Al2SiTe [I-42d], pair: Si Te / a learned potential / ML-potential energy change for the most favourable interchange of two atoms (ML-relaxed cells, not DFT-relaxed): 0.83 eV / MLIP energy of the most stable alternative ordering relative to the crystal (smallest cells, or any cell if clearly below the crystal, relaxed with the MLIP but not DFT): 8 meV/atom